DFT results

compound	space group	system	functional	remark	M_tot(with vacancy) − M_tot(pristine) [Bohr magnetons]
monoclinic TlCa2NbO6	P2_1/c	neutral vacant O site	GGA-PBEsol	-	0.00
Sr8NiFe6RhO24	P4/mmm	neutral O vacancy	r²SCAN	-	1.04
cubic Ba8ScHf3Ta4O24	Pm-3m	neutral vacant O site	r²SCAN	-	0.00
Dy2MgTiO6	P21/c	neutral O vacancy	r2SCAN0	4f moments left out	0.00